At the r²SCAN level, Zr4CoRh3 (space group Pm) shows a max. atomic-sphere spin moment m_s of 0.83 Bohr magnetons.

At the r2SCAN+U level, triclinic Cr(SeO3)F (space group P-1, triclinic) shows a per-atom electron population of the occupied Cr(3d) states of 4.0, a normalized first moment of the occupied Cr 3d projected density of states about the VBM of -2.34 eV, a per-atom electron population of the occupied Se(4p) states of 2.1, a normalized first moment of the occupied Se 4p projected density of states about the VBM of -5.23 eV, a per-atom electron population of the occupied O(2p) states of 4.9 and a normalized first moment of the occupied O 2p projected density of states about the VBM of -3.28 eV.

According to r2SCAN with HSE06 band edges, interstitial O in forsterite (Mg2SiO4) (space group Pnma) (in the growth that favours it most) (remark: further charges may be stable) has a formation energy in the +2 charge state with the Fermi level at the valence band maximum of 2.38 eV, a formation energy in the +1 charge state with the Fermi level at the valence band maximum of 2.02 eV, a formation energy in the 0 charge state with the Fermi level at the valence band maximum of 3.08 eV, a formation energy in the -1 charge state with the Fermi level at the valence band maximum of 6.92 eV and a formation energy in the -2 charge state with the Fermi level at the valence band maximum of 10.60 eV.

According to r2SCAN with HSE06 band edges, a V_Mg center in trirutile magnesium tantalate (under the most favorable growth conditions for the defect) has a formation energy in the +4 charge state with the Fermi level at the valence band maximum of 2.18 eV, a formation energy in the +3 charge state with the Fermi level at the valence band maximum of 1.72 eV, a formation energy in the +1 charge state with the Fermi level at the valence band maximum of 3.23 eV and a formation energy in the -2 charge state with the Fermi level at the valence band maximum of 5.53 eV.

At the r2SCAN with HSE06 band edges level, a Mn_Er center in zircon-type erbium orthophosphate (remark: 4f levels left out) shows an acceptor level (0/1−) above E_v of 1.94 eV, an acceptor level (0/1−) below E_c of 6.15 eV, a transition level (1−/3−) above E_v of 7.81 eV, a transition level (1−/3−) below E_c of 0.28 eV, a transition level (3−/4−) above E_v of 7.91 eV and a transition level (3−/4−) below E_c of 0.18 eV.

At the r²SCAN level, TmSc3O6 (space group R3) (remark: 4f moments left out) shows a net spin moment of 0.0 μB per atom.

At the r²SCAN level, MoPd4Pt4 (space group I4/mmm) shows a per-atom electron population of the occupied Mo(4d) states of 4.9, an occupied Mo 4d band centre relative to E_F of -3.64 eV, a per-atom electron population of the occupied Pd(4d) states of 9.2, an occupied Pd 4d band centre relative to E_F of -3.34 eV, a per-atom electron population of the occupied Pt(5d) states of 8.9 and an occupied Pt 5d band centre relative to E_F of -3.37 eV.

At the SevenNet-l3i5 (machine-learned potential) level, CuZnTe2 (space group P3m1) shows a polycrystalline shear modulus in the Voigt-Reuss-Hill approximation of 9.29 GPa, a VRH Young's modulus of 26.08 GPa, an elastic constant C11 of 57.61 GPa, an elastic constant C12 of 43.36 GPa, an elastic constant C13 of 32.57 GPa and an elastic constant C33 of 75.06 GPa.

At the MS1 level, BaSrTiS4 (space group P21/m) shows a harmonic mean of the directional hole effective masses of 1.189 m_e.

At the mBEEF level, orthorhombic CClN (space group Pmmn, orthorhombic) (under 4.5 GPa pressure) shows an electron effective mass m* of 0.82 m_e.

According to LDA, orthorhombic TaRuZnNi (space group Pmmm, orthorhombic) has a mean density of states in a window of roughly ±0.2 eV centred on E_F of 0.647 states/eV per atom and a mean magnitude of the group velocity on the Fermi surface of 3.211 10⁵ m/s.

At the r²SCAN level, the (010) monoclinic BaSnS2 surface (space group P21/c, monoclinic) shows a surface ionization potential (IP) of 4.0 eV.

According to Boltzmann equation in r2SCAN, wolframite indium niobate (temperature: 300) has an orientationally averaged κ_lat at 300 K from r2SCAN of 9.6 W/m·K, a minimum principal component of κ_ph(300 K) from the BTE at the r²SCAN level of 6.67 W/m·K, an anisotropy factor κ_lat(max)/κ_lat(min) at T = 300 K from the BTE with the r2SCAN meta-GGA of 1.83, a r2SCAN BTE mode-averaged phonon linewidth normalized by frequency at 300 K of 1.73 % and an off-diagonal share of the lattice thermal conductivity at 300 K from r2SCAN Boltzmann transport of 4.07 %.

According to r²SCAN, tetragonal Ti5Ni4Ir (space group P4/mmm, tetragonal) has a density of electronic states at ε_F of 0.78 per eV per atom.

According to r²SCAN, a substitutionally disordered alloy of Zr0.975Ge0.025O2 (space group P21/c, monoclinic) has an enthalpy of mixing of 9.3 meV/atom, an enthalpic interaction parameter of 1.149 eV per shared site, a volumetric mass density of 5.77 g/cm^3 and a departure of the cell volume from Vegard's law (positive if larger) of 0.3 %.

At the r2SCAN+U+rVV10 level, monoclinic FeNb2O7 (space group P2/c, monoclinic) shows a volume of 11 Å³ per atom.

At the SOGGA level, tetragonal Y3AgAuIn (space group I4/mmm, tetragonal) shows a ΔE_f of -0.6 eV/atom.

According to r²SCAN, triclinic PdAg2Zn9 (space group P-1, triclinic) has a worst-axis resistivity scaling figure of merit ρ_0 × λ of 13.3 ×10⁻¹⁶ Ω m².

At the r2SCAN+U level, triclinic MnBO3 (space group P-1, triclinic) shows a μ_0M_s of 1.02 T.

At the r²SCAN level, rhombohedral AcGaF6 (space group R-3m, rhombohedral) shows a Pugh ratio (K/G) of 2.46, a longitudinal acoustic velocity of 5.06 km/s, a sound velocity v_T (shear mode) of 2.60 km/s, a v_m of 2.91 km/s, a Debye temperature θ_D of 371 K and a minimum lattice thermal conductivity κ_min of 1.0 W/m·K.

At the PBEsol level, MgGa4O7 (space group C2/c) (at 6 GPa) shows a frequency of the lowest Γ-point optical mode (negative values denote imaginary frequencies) of 32.23 cm⁻¹, a ⟨ε_∞⟩ of 3.493 and a direction-averaged n(0) of 1.869.

According to r2SCAN with HSE06 band edges, a Cr_Y center in orthorhombic YBO2Se (space group Cmc21, orthorhombic) (remark: further charges may be stable) has a spectral width of the emission at T = 300 K (h⁺ capture, initial q = -1) of 0.48 eV.

According to r²SCAN, tetragonal MnCu4 (space group I4/m, tetragonal) has a largest site-resolved magnetic moment of 3.83 Bohr magnetons, a μ_0M_s of 0.78 T, an unsigned degree of spin polarisation at E_F of 6 % and a magnetic energy difference ΔE = E_other − E_FM (lowest-energy other order) of 112 meV per magnetic atom.

According to r2SCAN+rVV10, hexagonal LaInS2 (space group P63/mmc, hexagonal) has a per-atom electron population of the occupied S(3p) states of 4.7 and a normalized first moment of the occupied S 3p projected density of states about the VBM of -2.49 eV.

At the r2SCAN+rVV10 level, rhombohedral Rb2K2CdSb2 (space group R-3m, rhombohedral) shows an average net Bader charge per Rb atom of 0.73 e, an average net Bader charge per K atom of 0.76 e, an average net Bader charge per Cd atom of -0.19 e and an average net Bader charge per Sb atom of -1.40 e.

At the r²SCAN level, hexagonal ordered Sc2Ge0.5Si0.5N (space group P-6m2, hexagonal) shows a plasma energy ħω_p of 3.98 eV, an RMS Fermi velocity of 5.91 ×10⁵ m/s, a λ × ρ_0 of 19.4 ×10⁻¹⁶ Ω m², a smallest intraband plasma frequency of 1.64 eV, a maximum plasma frequency of 4.74 eV and a figure of merit ρλ along the optimal transport axis of 13.9 ×10⁻¹⁶ Ω m².

At the a learned potential level, amorphous Si49La46Ti5 oxide shows a specific mass of 4.406 g/cm^3, a number density of 67.845 atoms/nm³ and a cation coordination number (average) of 5.566.

At the r²SCAN level, orthorhombic LiAlB14 (space group Imma, orthorhombic) (at T = 600 K) shows a cutoff frequency for 90% of the phonon heat transport of 663 cm⁻¹.

According to r2SCAN+rVV10, orthorhombic RbBeScTe3 (space group Cmcm, orthorhombic) has a Be NQCC (absolute value) of 0.234 MHz, a highest zero-field quadrupole resonance frequency of the Be nuclei of 0.134 MHz, a Sc-site V_zz of 1.74 ×10²¹ V/m², a η_Q(Sc) of 0.44, a Sc NQCC (absolute value) of 9.28 MHz and a highest zero-field quadrupole resonance frequency of the Sc nuclei of 1.95 MHz.

According to PBEsol, cubic ZrFePb2O6 (space group Fm-3m, cubic) has a net spin moment of 0.2 μB per atom.

According to r²SCAN, rhombohedral Y8C3NSe4 (space group R-3m, rhombohedral) has a CIELAB lightness of 62, an a* value of -1, a CIELAB yellow-blue coordinate b* of 2 and a C*_ab of 3.

According to r²SCAN, tetragonal CaAg4Ga2 (space group P42/mnm, tetragonal) has a density of electronic states at ε_F of 0.36 per eV per atom.